{"formula": "TlHgAlF6", "sg": "Imma, no. 74", "xc": "r2SCAN meta-GGA", "volume [Å³/atom]": 14.9}